Meep, on r²SCAN with the gap of HSE06 run on MgHf2CoNi2Sb3 (P3m1), gap: HSE06, wavelength: 365, period: 100, width: 30, height: 100 finished: ER of the wire-grid polarizer (WGP) at 365 nm = 32.1 dB, WGP transmission T (λ = 365 nm) = 71 %